With DFT (r2SCAN), we obtain for LiMg3Cu8 (R3m) a unit cell volume (hexagonal axes, 36 atoms) of 499.3 Å³.
Calculations on Ba7Ru2O12 (P2_1) with DFT (r2SCAN) yield a cell volume of 743.8 Å³ and a number of atoms in the cell of 42.
With DFT-PBE, we obtain for TaMoCo2 (Cmmm) a conventional cell volume (8 atoms) of 108.5 Å³.
Calculations on K2AsOF5 (I4mm) with SevenNet-l3i5 (machine-learned potential) yield a unit cell volume of 303.4 Å³, a number of formula units Z of 2 and a volume per atom of 16.85 Å³.